Simulation summary

ZnAuNiTi in F-43m by r2SCAN meta-GGA → absorption cross section per unit volume of a small sphere in water from 400 to 700 nm 13 μm²/μm³, absorption cross section per unit volume of a small sphere in water from 700 to 1350 nm 7.6 μm²/μm³
UTlF6 in R-3 by DFT-LDA → maximum spin magnetic moment on a single atom 0.930 μB